DFT results

When triclinic C14H4F6N4 (P-1) is calculated with r2SCAN+D3(BJ), the formation enthalpy is -0.49 eV/atom.

We ran DFT (PBEsol) on rhombohedral ZnIn4P4Se (R3m) and found that its formation enthalpy is -0.29 eV/atom.